Computed values

TiCoSb(110)/CuInSe2(110) junction
functional: r2SCAN+rVV10
separation work: 2.00 J m-2
shortest nearest-neighbour distance across the interface: 2.36 angstrom
interface dipole potential: -0.270 eV

rhombohedral Ni2RuPtAl4 (R-3m, #166)
functional: r²SCAN
d_NN(Ni–Al): 2.50 angstrom
d_NN(Ru–Al): 2.53 angstrom
d_NN(Pt–Al): 2.57 angstrom

Hg2CdTe2Se (Cmc21)
functional: HSE06+D3
magnetic moment: 0.0 μB/atom

rhombohedral Al3C (R-3m, #166)
functional: HSE
calculated band-gap energy: 0.0 eV

LiLuCuAl (F-43m)
functional: r²SCAN
absorption cross section per unit volume of a small sphere in water from 400 to 700 nm: 13 μm²/μm³
absorption cross section per unit volume of a small sphere in water from 700 to 1350 nm: 4.0 μm²/μm³

orthorhombic Ba7Al4Sn9 (Fmm2, #42)
functional: r²SCAN
Fermi-level DOS including spin-orbit effects: 0.40 per eV per atom

triclinic C8HCsN4O2 (P-1, #2), conduction electrons
functional: HSE06+SOC
remark: The electrons are so heavy that they may hop rather than move in bands, which the calculation assumes
peak relaxation-time-normalized power factor at 300 K: 2.7 ×10¹⁰ W/(m K² s)
peak relaxation-time-normalized power factor at 600 K: 3.0 ×10¹⁰ W/(m K² s)
peak relaxation-time-normalized power factor at 900 K: 2.7 ×10¹⁰ W/(m K² s)

Hf3S4Se2 (P31m), sheet, 1 layer
functional: HSEsol
remark: doubtful
E_vac − E_VBM: 6.6 eV

Ti3Cu (Pm-3m), V substituting for Ti, 1 in 24
functional: r²SCAN
substitution energy E_sub: 0.1 eV

tetragonal NbSiAs (P4/nmm, #129)
functional: r²SCAN
N_4d(E_F) of Nb in states/(eV·Nb atom): 0.33
N_3p(E_F) of Si in states/(eV·Si atom): 0.039
N_4s(E_F) of As in states/(eV·As atom): 0.018
N_4p(E_F) of As in states/(eV·As atom): 0.11

tetragonal SrLaCuN2 (P4/nmm, #129)
functional: r²SCAN
calculated band-gap energy: 0.1 eV

tetragonal TaIr5Al4 (P4/mmm, #123), 193Ir Mössbauer spectroscopy
functional: r²SCAN
⟨δ⟩ relative to Ir metal: -0.11 mm/s

BaLa2MgO5 (Immm)
functional: r²SCAN
high-frequency dielectric constant: 4.21
index of refraction (n): 2.05
double refraction: 0.005
normal-incidence reflectance below the band gap: 0.119
α_e: 17.3 Å³ per formula unit
frequency of the highest polar LO mode: 723 cm-1

monoclinic Ca2Zr3O8 (C2/m, #12), substitutional cerium on the calcium site (Ce_Ca)
functional: HSE
remark: further charges may be stable
E(+1/+2) - E_VBM: 2.29 eV
E_CBM - E(+1/+2): 3.10 eV

Ga2SbP (I-42d), P on Ga's site
functional: r2SCAN with HSE06 band edges
E(+1/+2) - E_VBM: 0.41 eV
E_CBM - E(+1/+2): 1.19 eV
E(0/+1) - E_VBM: 0.76 eV
E_CBM - E(0/+1): 0.84 eV
E(−1/0) - E_VBM: 1.25 eV
E_CBM - E(−1/0): 0.34 eV

orthorhombic RbH2OF (Pnma, #62), substitutional selenium on the fluorine site (Se_F), 1 out of 8
functional: GGA-PBEsol
total spin magnetic moment of the cell: 1 μB
maximum atom-resolved spin moment: 0.425 μB

Cr2Sb2O11 (R-3m)
functional: r2SCAN+U
volumetric mass density: 3.99 g/cc
decomposition energy (negative if stable): 112 meV atom⁻¹

rhombohedral Pd3CuAu2In6 (R-3, #148)
functional: LDA
density of electronic states g(E) within roughly 0.4 eV on either side of the Fermi level: 0.418 states/eV per atom

trigonal Mg2SnO4 (P-3m1, #164)
functional: GGA-PBEsol
remark: without LO-TO splitting
highest-frequency Γ mode without LO–TO splitting: 720 cm-1

orthorhombic Fr(O2)4 (Immm, #71)
functional: r²SCAN
V/N: 17 Å³ per atom

Sr2LaZn3 (Cmmm)
functional: r²SCAN
d_NN(La–Zn): 3.19 angstrom
d_NN(Sr–Zn): 3.27 angstrom

ZrW2O8 (P213), O vacancy, site 4a at 0.48 0.48 0.48
functional: r2SCAN with HSE06 band edges
remark: further charges may be stable
E(+1/+2) - E_VBM: 3.32 eV
E_CBM - E(+1/+2): 1.86 eV

orthorhombic ordered Mg0.75Zn0.25S (Pmn21, #31)
functional: HSE
calculated smallest valence-to-conduction band separation at the same k-point: 4.26 eV

orthorhombic ordered MnGa0.5Al0.5 (Pmmm, #47)
functional: r²SCAN
plasma frequency: 3.50 eV
root mean square (RMS) electron velocity on the Fermi surface: 4.47 ×10⁵ m/s
electrical resistivity times electron MFP: 19.9 ×10⁻¹⁶ Ω m²
minimum plasma frequency: 2.63 eV
maximum Drude plasma frequency: 4.58 eV
resistivity × MFP along the best axis: 12.6 ×10⁻¹⁶ Ω m²